DFT results

Q: What does DFT-r2SCAN give for Tl$_2$Ta$_3$O$_6$(TeO$_3$)F$_3$ (space group No. 198)?
A: The unit cell volume (72 atoms) is 1138 Å³.

Task: estimate the HISS+SOC result for potassium monouranate (K$_2$UO$_4$) (space group No. 139).
Answer: unit cell volume 244.8 Å³, number of formula units Z 2 and volume per atom 17.48 Å³

Q: What does DFT-PBEsol give for Co$_6$NiPdSi$_8$ (space group No. 146)?
A: The conventional cell volume (hexagonal axes, 48 atoms) is 528.5 Å³.

Task: estimate the r²SCAN+rVV10 result for hexagonal Bi2Ge2Te5 (space group P-3m1).
Answer: volume of the unit cell 279.4 Å³ and number of atoms in the cell 9

Task: estimate the DFT-r2SCAN result for Zr$_3$Ni$_4$As$_4$ (space group No. 6).
Answer: volume of the unit cell (Z = 1) 177.2 Å³

Task: estimate the DFT-r2SCAN result for Nb$_5$N$_4$ (space group No. 1).
Answer: unit cell volume (Z = 3) 315.9 Å³ and volume per atom 11.70 Å³

Task: estimate the DFT-r2SCAN result for Ba$_2$CuAg (space group No. 160).
Answer: unit cell volume (hexagonal axes, Z = 3) 467.9 Å³

Q: What does HSE06+D3(BJ) give for SnPtS$_3$Se (space group No. 6)?
A: The conventional cell volume (6 atoms) is 121.6 Å³.

Task: estimate the MACE-MPA-0 (machine-learned potential) result for FePt$_2$Ni (space group No. 123).
Answer: cell volume V 55.12 Å³ and number of atoms in the cell 4

Q: What does DFT (LDA) give for CdSiF$_6$ (space group No. 225)?
A: The conventional cell volume is 459.8 Å³, the number of atoms in the cell is 32 and the volume per atom is 14.37 Å³.

Q: What does BLYP give for TiVCo$_2$Bi$_2$ (space group No. 115)?
A: The unit cell volume is 114.5 Å³, the number of formula units Z is 1 and the volume per atom is 19.08 Å³.

Task: estimate the r²SCAN+rVV10 result for PbS3 (space group P21/m).
Answer: unit cell volume 203.6 Å³, number of atoms in the cell 8 and volume per atom 25.45 Å³

Task: estimate the vdW-DF-cx result for Au$_3$Ag$_3$In$_2$Sn (space group No. 156).
Answer: volume of the conventional unit cell 202.5 Å³ and number of atoms in the cell 9

Q: What does PBEsol+D3(BJ) give for KMg2Cd2Sb3 (space group R-3m)?
A: The unit cell volume (hexagonal axes) is 675.6 Å³ and the number of atoms in the cell is 24.

Task: estimate the DFT-PBEsol result for Sr$_3$Ca$_3$CoCu$_2$Al$_3$ (space group No. 8).
Answer: unit cell volume (Z = 2) 711.8 Å³

Task: estimate the r²SCAN+U result for Ca$_2$CuTaO$_6$ (space group No. 14).
Answer: unit cell volume 228.8 Å³ and number of formula units Z 2

Q: What does PET-OMat-S (machine-learned potential) give for Ti$_2$GaN (space group No. 166)?
A: The conventional cell volume (hexagonal axes) is 158.3 Å³, the number of atoms in the cell is 12 and the volume per atom is 13.19 Å³.

Q: What does r²SCAN+rVV10 give for HfP$_2$O$_6$F$_2$ (space group No. 164)?
A: The volume of the conventional unit cell is 146.1 Å³ and the number of formula units Z is 1.

Q: What does DFT-PBEsol give for TlCu$_3$S$_2$ (space group No. 12)?
A: The cell volume V is 413.0 Å³, the number of atoms in the cell is 24 and the volume per atom is 17.21 Å³.

Q: What does DFT-r2SCAN give for Li$_2$Mn$_2$Fe$_7$Ge$_9$ (space group No. 65)?
A: The cell volume V (Z = 2) is 545.2 Å³.

Task: estimate the MACE-MPA-0 (machine-learned potential) result for Al$_4$NPBi$_2$ (space group No. 6) (remark: doubtful: it relaxed to a cell whose proportions differ from the given one's by over 8%).
Answer: conventional cell volume 179.6 Å³ and number of formula units Z 1

Q: What does r²SCAN+rVV10 give for Fr$_2$KYAt$_6$ (space group No. 225)?
A: The cell volume is 2115 Å³ and the number of formula units Z is 4.

Task: estimate the revPBE result for Na2In2SiS6 (space group Cc).
Answer: unit-cell volume (44 atoms) 1209 Å³

Q: What does DFT-r2SCAN give for Mn$_2$Co$_3$Ni (space group No. 65)?
A: The unit cell volume is 139.1 Å³, the number of atoms in the cell is 12 and the volume per atom is 11.59 Å³.

Q: What does MACE-MPA-0 (machine-learned potential) give for Mn$_3$Ru$_3$In$_2$C$_2$ (space group No. 115)?
A: The unit cell volume (10 atoms) is 133.5 Å³ and the volume per atom is 13.35 Å³.

Task: estimate the PET-OMat-S (machine-learned potential) result for ordered TiNbSi$_{1.25}$Ge$_{0.75}$ (space group No. 6).
Answer: unit cell volume (16 atoms) 256.1 Å³

Q: What does Stillinger-Weber (force field) give for wurtzite mercury(II) selenide (space group No. 186)?
A: The cell volume is 112.6 Å³, the number of formula units Z is 2 and the volume per atom is 28.15 Å³.

Task: estimate the DFT-PBEsol result for Ag$_3$AuAl$_4$O$_8$ (space group No. 44).
Answer: cell volume (32 atoms) 351.4 Å³

Q: What does DFT-r2SCAN give for Ag2As2O7 (space group C2/c)?
A: The unit cell volume is 636.2 Å³, the number of atoms in the cell is 44 and the volume per atom is 14.46 Å³.

Task: estimate the DFT-PBE result for dicopper telluride (Cu$_2$Te) (space group No. 225).
Answer: conventional cell volume (Z = 4) 235.7 Å³ and volume per atom 19.64 Å³

Q: What does r²SCAN+U give for NdMnO$_4$ (space group No. 141)?
A: The unit cell volume (24 atoms) is 342.5 Å³.

Task: estimate the DFT-PBEsol result for LiC$_2$HO$_2$ (space group No. 2).
Answer: cell volume V (12 atoms) 116.9 Å³